cubic Rb2S(110) with a tetragonal Mo3B2(110) overlayer by r²SCAN+rVV10 with HSE06 band edges (remark: this method failed a lab check: a barrier's change between two metals on one substrate) → Schottky barrier height for electrons 0.23 eV, Schottky barrier height for holes 2.73 eV
Ru4Al3B2 [P4/mmm], dilute Si solute by r²SCAN (remark: it replaces Al) → dissolution energy at saturation -0.16 eV, volume difference relative to the pure host -3.0 Å³ per solute atom
(H3O)In(HPO3)2 [#186] by r²SCAN+rVV10 → shortest H–O distance 0.99 Å, shortest H–P distance 1.39 Å, shortest P–O distance 1.52 Å, shortest In–O distance 2.08 Å
Zr2AlN [#12] by r²SCAN → near-Fermi-level density of states (DOS, window half-width ≈ 0.4 eV) 0.355 states/eV per atom, frequency of the highest optical mode at Γ in the computed cell 513.1 cm-1